| Formula | Symmetry | Case | Functional | Remark | Result |
|---|---|---|---|---|---|
| hexagonal Tb(10-10)/cubic VN(100) stack | - | - | r2SCAN+rVV10 | - | interfacial work of separation 2.75 J/m^2; shortest distance across the interface 2.24 angstrom; Φ(Tb) − Φ(VN) -0.39 eV |
| Mg3Rh2In2 | R-3m | - | r2SCAN meta-GGA | - | Rh 4d partial density of states at the Fermi level per eV per Rh atom 0.62; In 5s partial density of states at the Fermi level per eV per In atom 0.064; In 5p partial density of states at the Fermi level per eV per In atom 0.60 |
| NiVO4 | Imma | +1.2% biaxial strain in the (001) plane | GAM | - | calculated bandgap 0.00 eV |
| Al7GeC4O4 | C2/m | dopants on mutually distant sites | rMS-RPBEl | doubtful: it includes the strain energy of another functional's geometry | pairwise interaction energy ΔE_int (positive = repulsive) -1.013 eV |
| PrPdIn2 | I4mm | - | r2SCAN meta-GGA | - | average Bader charge of Pr 1.42 e; average Bader charge of Pd -1.06 e; average Bader charge of In -0.18 e |
| CaGeC2O6 | R-3 | - | HSE06+BSE | - | binding energy of the first direct exciton 0.985 eV; spectral position of the lowest-energy bright exciton 4.130 eV; onset of the high-absorption region (α ≥ 10/μm) 3.913 eV; 589 nm reflectivity 12.27 %; index of refraction at 589 nm 2.078 |
| Y3Mg7Cu2 | R-3m | - | r2SCAN meta-GGA | - | cell volume per atom 23.0 A^3/atom |
| CsPaPo3 | Pm-3m | - | r2SCAN+rVV10 | - | E_above_hull 30 meV per atom; cohesive energy per atom 3.83 eV per atom; ρ 7.41 g/cm³; E_form (SOC) -0.789 eV per atom |
| glassy Ag20Si24S56 (at.%) | - | - | r2SCAN+rVV10 | a learned potential made the glass | high-frequency dielectric constant 5.61; static dielectric constant (electronic + ionic) 9.37 |
| Hf2Ge | I4/mcm | (312) surface | r2SCAN meta-GGA | - | vacuum work function 3.87 eV |
| NbNi3 | P6_3/mmc | (0001) surface plane, d_slab = 4.3 Å | HSE06 hybrid DFT | - | near-Fermi-level density of states (DOS, window half-width ≈ 0.2 eV) 0.380 states/eV per atom |
| MgCd3Te4 | I-42m | interstitial Cd | r2SCAN+rVV10 with HSE06 band edges | further charges may be stable | ε(1+/2+) − Ev 1.44 eV; Ec − ε(1+/2+) 0.57 eV; ε(0/1+) − Ev 1.64 eV; Ec − ε(0/1+) 0.37 eV |